When Ag3F4 [No. 176] is calculated with r²SCAN, the bulk modulus is 67 GPa.
We ran r2SCAN+rVV10 on cubic niobium-germanium(100) grown on tetragonal tellurium dioxide (100) (remark: this method failed a lab check: work of separation) and found that its work of interfacial separation is 4.51 J/m^2.
When Zn2Cs2AsSb [No. 187] is calculated with PET-OMat-S (machine-learned potential) (remark: without LO-TO splitting), the highest phonon wavenumber at q = 0 (without LO–TO splitting) is 211 cm-1.
We ran PBEsol on CdZnTe2 [No. 26] (remark: doubtful: the k-mesh, or the interpolation on it, may be too coarse) and found that its low-frequency dielectric constant is 12.
When Sn2TiCa2O8 [No. 12] is calculated with r²SCAN, the distance to the convex hull is 63 meV/atom, the E_coh is 5.59 eV atom⁻¹, the ρ is 4.74 g cm⁻³ and the SOC-corrected formation energy is -2.652 eV atom⁻¹.
We ran r2SCAN+rVV10 with HSE06 band edges on Li incorporated on the Zn sublattice in ZnMg4Se5 [No. 160] (at the defect's most favorable μ limit) (remark: further charges may be stable) and found that its formation energy ΔE_f with the Fermi level at the center of the bandgap is 0.15 eV.
When a (130)-oriented In2AuCa surface [No. 63] is calculated with r²SCAN, the γ_surf is 0.8 J/m^2.
When Gd4Na5Si4O16F [No. 82] is calculated with r²SCAN, the root-mean-square displacement of sodium along the c axis at 298 K is 0.163 Å, the r.m.s. amplitude of thermal vibration of Na transverse to the c-axis at T = 298 K is 0.114 Å, the root-mean-square displacement of gadolinium along the c axis at 298 K is 0.072 Å, the r.m.s. amplitude of thermal vibration of Gd transverse to the c-axis at T = 298 K is 0.066 Å, the root-mean-square displacement of silicon along the c axis at 298 K is 0.063 Å and the r.m.s. amplitude of thermal vibration of Si transverse to the c-axis at T = 298 K is 0.070 Å.
We ran r²SCAN on Sn3InCa2 [No. 65] and found that its DOS(E_F) is 0.44 per eV per atom.
When ZnY8Te4S3 [No. 166] is calculated with r2SCAN+rVV10, the E_form is -1.7 eV atom⁻¹.
When Sc4Ti3O12 [P-1] is calculated with DD-RSH-CAM, the theoretical bandgap energy is 5.5 eV.
When MoRhPd4 [P2/m] is calculated with r²SCAN, the Mo 4d projected DOS at the Fermi level (states/eV per Mo atom) is 1.06, the Rh 4d projected DOS at the Fermi level (states/eV per Rh atom) is 1.31 and the Pd 4d projected DOS at the Fermi level (states/eV per Pd atom) is 0.61.
When Rb2PbCeSe4 [P2/m] is calculated with r2SCAN+rVV10 shifted to the HSE06 gap, the refractive index n for 589 nm light polarised at 34° to the c axis is 2.56, the index of refraction at 17° to the a-axis for a wavelength of 589 nm is 2.97 and the refractive index along the b axis at 589 nm is 2.92.
When GaBiTeO6 [No. 163] is calculated with r²SCAN, the in-plane (ab) hole effective mass is 0.81 m_0 and the hole eff. mass (c direction) is 0.50 m_0.
When GaZn4Sc [No. 191] is calculated with r²SCAN, the colour parameter L* is 83, the a* is 1, the colour coordinate b* is 1 and the chroma in the CIE L*a*b* colour space is 1.
When Li2SiAs2 [Ibam] is calculated with r²SCAN, the zz component of the Li electric-field-gradient tensor in its principal axis system is 0.22 ×10²¹ V/m², the asymmetry parameter η of the Li EFG tensor is 0.77, the absolute value of the nuclear quadrupole coupling constant of lithium is 0.211 MHz, the highest nuclear quadrupole resonance frequency of lithium is 0.116 MHz, the zz component of the Si electric-field-gradient tensor in its principal axis system is 0.71 ×10²¹ V/m² and the asymmetry parameter η of the Si EFG tensor is 0.11.
We ran r2SCAN+rVV10 on TaLiFr2S4 [No. 70] and found that its absolute value of the nuclear quadrupole coupling constant of sulfur is 1.47 MHz and its highest nuclear quadrupole resonance frequency of sulfur is 0.780 MHz.
We ran PBEsol on Cd3MgTe3Se [No. 6] and found that its atomic volume is 32 Å^3/atom.
When Ag2GaSbS4 [Pmn21] is calculated with r²SCAN, the constant-volume specific heat capacity at 298 K is 0.346 J/g·K.
When In4P6N12S [No. 8] is calculated with r²SCAN, the 5s-projected electron count per In site in the occupied bands is 1.2, the In 5s-band center vs. VBM (occupied states) is -4.49 eV, the 5p-projected electron count per In site in the occupied bands is 0.9, the In 5p-band center vs. VBM (occupied states) is -4.89 eV, the 3p-projected electron count per P site in the occupied bands is 1.2 and the P 3p-band center vs. VBM (occupied states) is -8.77 eV.
We ran r2SCAN+rVV10 on PdCa2Si [No. 160] (remark: metallic, and in good metals electrons carry most of the heat) and found that its bulk-to-shear modulus ratio is 2.20, its longitudinal elastic wave velocity (v_l) is 3.94 km s⁻¹, its shear sound velocity is 2.10 km s⁻¹, its Debye sound velocity v_D is 2.35 km s⁻¹, its characteristic Debye temperature Θ is 229 K and its minimal lattice thermal conductivity (k_min) is 0.49 W m⁻¹ K⁻¹.
When Ba2Mg6Al [C2/m] is calculated with r²SCAN, the ε_2^inter(3 eV) is 7.8 and the ε_2^inter(5 eV) is 1.7.
We ran r²SCAN on CuAg2PS4 [No. 82] and found that its highest linear electro-optical (Pockels) coefficient is 2.79 pm/V, its largest EO figure of merit n³r is 56.3 pm/V and its maximum n³r/ε with ε along the applied field is 6.15 pm/V.
We ran PBEsol on Ag2PbTe3 [Cmc21] (on the lattice of Ag2GeTe3) and found that its density of states within about 0.4 eV of the Fermi energy is 0.618 states/eV per atom.
When NiGe(212)/Ge(001) interface with interstitial F (1.55 x 10^14 cm^-2) is calculated with r²SCAN (remark: another sort of site lies lower; the Fermi level reaches a band edge; an idealized interface; this method failed its lab check), the change in electron barrier height upon doping is 0.03 eV.
When Ra3Ta2O8 [R-3m] is calculated with r²SCAN, the 5d-projected electron count per Ta site in the occupied bands is 2.6, the Ta 5d-band center vs. VBM (occupied states) is -2.24 eV, the 2p-projected electron count per O site in the occupied bands is 5.1 and the O 2p-band center vs. VBM (occupied states) is -1.24 eV.
We ran r2SCAN+rVV10 on amorphous gallium silicon oxide (Si/(Ga+Si) = 0.21) (remark: a learned potential made the glass; this method failed its lab check; its conductivities tend to be low) and found that its Allen–Feldman thermal conductivity κ_AF at room temperature is 0.763 W m⁻¹ K⁻¹ and its coefficient of thermal diffusivity at room temperature is 0.328 mm²/s.
When Y2Ga2GeSi [Amm2] is calculated with r²SCAN, the 4s-projected electron count per Ge site in the occupied bands is 1.3, the occupied Ge 4s band centre relative to E_F is -8.58 eV, the 4p-projected electron count per Ge site in the occupied bands is 2.9, the occupied Ge 4p band centre relative to E_F is -2.85 eV, the 3p-projected electron count per Si site in the occupied bands is 2.9 and the occupied Si 3p band centre relative to E_F is -2.93 eV.
When NbScSb [No. 139] is calculated with r²SCAN, the bare plasma frequency ω_pl is 3.48 eV, the Fermi velocity v_F (rms) is 4.12 ×10⁵ m/s, the bulk resistivity × electron mean free path is 17.8 ×10⁻¹⁶ Ω m², the lowest free-carrier plasma energy is 3.28 eV, the plasma frequency along the direction where it is highest is 3.57 eV and the best-axis ρλ is 17.6 ×10⁻¹⁶ Ω m².
We ran r²SCAN on GaMg2SrSi [No. 107] and found that its wavelength of the dip in reflectivity is 400 nm and its reflectivity at the dip is 44 %.
When Cd3O2S [No. 9] is calculated with r2SCAN + SOC (remark: The undoped crystal's own electrons and holes change the coefficient by 10 μV/K or more up to 10¹⁹ per cm³ at 600 K and up to 10²⁰ at 900 K, and the second set's often at heavier doping and lower temperature too. Those values, of which some even have their sign reversed, hang on the gap, and on giving electrons and holes the same relaxation time. r2SCAN usually makes a gap too narrow. HSE06 gives these bands a gap of 1.14 eV), the σ/τ (no doping, third principal direction, T = 300 K) is 0.00048 ×10¹⁸ per Ω m s, the σ/τ (no doping, third principal direction, T = 600 K) is 0.088 ×10¹⁸ per Ω m s and the σ/τ (no doping, third principal direction, T = 900 K) is 0.61 ×10¹⁸ per Ω m s.
We ran r²SCAN on AlAcNa2H8 [No. 10] and found that its distance to the convex hull is 52 meV/atom, its E_coh is 2.67 eV atom⁻¹, its ρ is 3.67 g cm⁻³ and its SOC-corrected formation energy is -0.341 eV atom⁻¹.